Computed values

Crystal & Space group & Theory & Unit cell volume (Z = 2) [Å³] & Volume per atom [Å³] \\
\hline
K₅CdF₈ & I-4 & DFT (r2SCAN) & 445.2 & 15.90 \\